Simulation summary

r2SCAN predicts that ZnTi2ScN [No. 123] has an interband ε2 (0.5 eV) of 17, an interband ε2 (0.75 eV) of 11, an interband ε2 (1 eV) of 19, an interband ε2 (1.25 eV) of 27, an interband ε2 (1.5 eV) of 25 and an interband ε2 (2 eV) of 19. r²SCAN with HSE06 band edges predicts that a Mg dopant on an Al site (MgAl) in Al3GaO6 [No. 148] (site 6c at 0 0 0.43, in the growth that favours it most) (remark: further charges may be stable) has a formation energy with Fermi level in mid gap of 0.10 eV. r2SCAN predicts that K2BiF5 (potassium pentafluorobismuthate(III)) [No. 62] has a field gradient Vzz (K) of 1.39 ×10²¹ V/m², a field gradient's asymmetry (K) of 0.81, a quadrupole coupling size (K) of 2.02 MHz, a highest NQR line (K) of 1.12 MHz, a field gradient Vzz (Bi) of -10.4 ×10²¹ V/m² and a field gradient's asymmetry (Bi) of 0.77. r²SCAN+rVV10 gives EuSr2Se3 [No. 164] a magnetisation of 0.46 T and a spin polarisation at Fermi level of 98 %. r2SCAN gives B2O3 (diboron trioxide) [No. 60] a calculated band gap of 9.32 eV. In the lab, B2O3 (α, hexagonal, P3121) shows a band gap of 9.0 eV. r2SCAN predicts that Co2La4Sr [No. 2] has a plasma frequency of 1.65 eV, a rms Fermi velocity of 2.30 ×10⁵ m/s, a resistivity times mean free path of 44.9 ×10⁻¹⁶ Ω m², a lowest plasma frequency of 1.38 eV, a highest plasma frequency of 1.92 eV and a resistivity times mean free path along best axis of 33.8 ×10⁻¹⁶ Ω m². r2SCAN gives PbZrO3 (lead(II) zirconate) [No. 8] a mean Bader basin volume (Pb) of 21.4 Å³, a mean Bader basin volume (Zr) of 10.1 Å³ and a mean Bader basin volume (O) of 13.8 Å³. r2SCAN predicts that TiMo [Cmmm] has a formation energy of -0.05 eV per atom. r2SCAN predicts that CoMo2 [No. 140] has a field gradient Vzz (Mo) of -2.66 ×10²¹ V/m², a field gradient's asymmetry (Mo) of 0.84, a quadrupole coupling size (Mo) of 1.41 MHz, a highest NQR line (Mo) of 0.384 MHz, a field gradient Vzz (Co) of 1.02 ×10²¹ V/m² and a field gradient's asymmetry (Co) of 0.00. r2SCAN predicts that Au5Cu [No. 38] has a resistivity times mean free path along worst axis of 9.92 ×10⁻¹⁶ Ω m². r²SCAN+SOC gives Sr3BN3 [P4/mmm] (remark: The undoped crystal's own electrons and holes change the coefficient by 10 μV/K or more up to 10¹⁸ per cm³ at 900 K, and the second set's often at heavier doping and lower temperature too. Those values hang on the gap, and on giving electrons and holes the same relaxation time. r2SCAN usually makes a gap too narrow. HSE06 gives these bands a gap of 1.30 eV) a undoped Seebeck coefficient (600 K) of -316 μV/K and a undoped Seebeck coefficient (900 K) of -216 μV/K. HSE06 predicts that Fe6ScGa2Ir3O18 [P-31m] has a calculated least direct gap of 1.20 eV. r2SCAN gives Al2In3Sr3 [No. 12] an electrons per atom (filled shells, In 5s) of 1.4, a band centre from the Fermi level (filled shells, In 5s) of -5.16 eV, an electrons per atom (filled shells, In 5p) of 2.5, a band centre from the Fermi level (filled shells, In 5p) of -1.84 eV, an electrons per atom (filled shells, Al 3p) of 2.4 and a band centre from the Fermi level (filled shells, Al 3p) of -2.59 eV. r²SCAN+rVV10 gives NiBi2S5 [No. 10] a density of 5.75 g/cm³, an energy above competing phases of 99 meV/atom, a cohesive energy of 3.53 eV/atom and a states at Fermi level of 0.03 per eV per atom. r2SCAN predicts that a disordered solid solution of CuxAg1−xGaSe2 (x = 0.625) [No. 122] has a volume of 22.9 Å³ per atom. r²SCAN with HSE06 band edges gives Zn on In's site in ZnInAlO4 [Cmcm] (in the growth that favours it most) (remark: further charges may be stable) a formation energy with Fermi level in mid gap of 1.07 eV. r2SCAN predicts that GeNbO4 [No. 141] has a shear modulus of 75 GPa and a Young's modulus of 201 GPa. r²SCAN+U gives MnMgGe2O6 [No. 15] an elastic constant (C44) of 74.1 GPa, an elastic constant (C55) of 62.6 GPa, an elastic constant (C66) of 55.0 GPa, an elastic constant (C15) of 25.6 GPa, an elastic constant (C25) of 25.2 GPa and an elastic constant (C35) of 14.8 GPa. r2SCAN gives an alpha-zinc(II) chloride(111) slab a surface energy of 0.27 J/m². HSE06 gives free carriers (electrons) in SmF3 (samarium trifluoride) [No. 62] a highest power factor over relaxation time (300 K) of 19 ×10¹⁰ W/(m K² s), a highest power factor over relaxation time (600 K) of 33 ×10¹⁰ W/(m K² s) and a highest power factor over relaxation time (900 K) of 39 ×10¹⁰ W/(m K² s). MACE-MPA-0+D3(BJ) (machine-learned potential) predicts that Ca4O4BrCl3 [No. 8] has a bulk modulus of 26 GPa. BEEF-vdW predicts that CsLiGeF6 [P312] (remark: doubtful) has a hole mass (harmonic mean over directions) of 5.705 m_e. r2SCAN gives Pa4OsRh3 [Pmm2] a states at the Fermi level of 1.11 per eV per atom. r²SCAN+rVV10 and r²SCAN predicts that Al2TeSe2 [I41md] has an elastic constant (C11) of 65.3 GPa, an elastic constant (C12) of 12.2 GPa, an elastic constant (C13) of 13.7 GPa, an elastic constant (C33) of 47.8 GPa, an elastic constant (C44) of 21.9 GPa and an elastic constant (C66) of 13.4 GPa. MS1 predicts that W4NiGaC2 [P-6m2] has a formation energy of 0.24 eV per atom. AM05 predicts that a neutral Ti-on-Ga antisite in HfTiZnGa [I-4m2] (32-atom cell) has a density of states within about 0.4 eV of the Fermi level of 0.863 states/eV per atom. r2SCAN gives a neutral H interstitial defect (H_i) in NbTlBa2O6 [No. 148] (30-atom cell) a largest shift of a host atom of 0.571 Å. r²SCAN+rVV10 gives Bi2CoY5 [No. 62] a log moment slope with log volume of 0.80. r²SCAN+U predicts that inverse spinel magnesium ferrite [No. 91] has an effective density of valence states at 300 K of 2.1e+20 per cm³, a distance to the next valence band of its spin of 0.00 eV and a distance to the valence top of the other spin of 0.24 eV. HSE06 predicts that ZnCdCu2O4 [No. 121] has a calculated band gap of 0.00 eV. r2SCAN gives Y6RhAg5 [Cmmm] a resistivity times mean free path along worst axis of 17.9 ×10⁻¹⁶ Ω m². r²SCAN with HSE06 band edges predicts that F on S's site in Cu2S [P43212] (remark: further charges may be stable) has a transition level above valence band (+1/-1) of 1.15 eV and a transition level below conduction band (+1/-1) of 0.58 eV.